TaNbW2 in No. 71 / r2SCAN / net magnetisation 0.00 μB per formula unit
Lu2Se2ClF in No. 11 / r2SCAN+D4 / net magnetisation 0.00 μB per formula unit
NaSc6RuI12 in R-3 / r2SCAN+rVV10 / net magnetisation 0.00 μB per formula unit
Hg3BeTe4 in No. 215 / HSE06 / net magnetisation 0.00 μB per formula unit
SbSe in No. 64 / r2SCAN+rVV10 / net magnetisation 0.00 μB per formula unit
Co3Ag3Sb2 in P4mm / PBE (remark: another spin order may be lower) / net magnetisation 3.72 μB per formula unit
Fe2CoRh in Fm-3m / PBEsol / net magnetisation 8.53 μB per formula unit
Fe2OF3 in Pmn21 / PBE (remark: not the ground state; doubtful) / net magnetisation 9.0 μB per formula unit
cesium tin tribromide in No. 140 / r2SCAN+rVV10 / net magnetisation 0.00 μB per formula unit
wolframite indium orthotantalate / r2SCAN / net magnetisation 0.00 μB per formula unit
WCoPt2 in No. 123 / v2-sregTM (remark: not the ground state) / net magnetisation 1.77 μB per formula unit
HgThV2O8 in No. 119 / r2SCAN+rVV10 / net magnetisation 0.00 μB per formula unit